| formula | space group | method | r2SCAN isobaric heat capacity at 300 K [J/(mol K)] |
|---|---|---|---|
| LaEu3Pd4 | Im-3m | r²SCAN, quasi-harmonic to first order, at constant pressure, with the electrons' part, if any | 208.0 |
| K2HgSiSe4 | I-42m | r²SCAN+rVV10, quasi-harmonic to first order, at constant pressure | 194.4 |
| Mg3Pd2AuH3 | Pmmm | r²SCAN, quasi-harmonic to first order, at constant pressure | 186.3 |
| HoPd2Si2 | I4/mmm | r²SCAN, quasi-harmonic to first order, at constant pressure, with the electrons' part, if any | 118.5 |
| SrCdSbH | P4/nmm | r²SCAN, quasi-harmonic to first order, at constant pressure, with the electrons' part, if any | 84.4 |
| Rb2CN2 | C2/m | r²SCAN, quasi-harmonic to first order, at constant pressure | 100.5 |
| beta-BaCu2S2 | - | r²SCAN, quasi-harmonic to first order, at constant pressure, with the electrons' part, if any | 125.5 |
| Cs2ReCl6 | Fm-3m | r²SCAN+rVV10, quasi-harmonic to first order, at constant pressure | 222.3 |
| SrHF | P-62m | r²SCAN, quasi-harmonic to first order, at constant pressure | 57.3 |
| Cs2ZnPdF6 | Fm-3m | r²SCAN+rVV10, quasi-harmonic to first order, at constant pressure | 234 |
| Mo4Ni3Al5B4 | Pmmm | r²SCAN, quasi-harmonic to first order, at constant pressure, with the electrons' part, if any | 331 |
| Na24BeTe7F12 | P-43m | r²SCAN, quasi-harmonic to first order, at constant pressure, with the electrons' part, if any | 1065 |
| alpha-Zn3V2O8 | - | r²SCAN, quasi-harmonic to first order, at constant pressure, with the electrons' part, if any | 250 |
| KAgTe | P4/nmm | r²SCAN+rVV10, quasi-harmonic to first order, at constant pressure, with the electrons' part, if any | 77.1 |
| full-Heusler Ru2TiSn | - | r²SCAN, quasi-harmonic to first order, at constant pressure | 93.6 |
| Sr2CuO2Cl | R-3m | r²SCAN, quasi-harmonic to first order, at constant pressure, with the electrons' part, if any | 132.6 |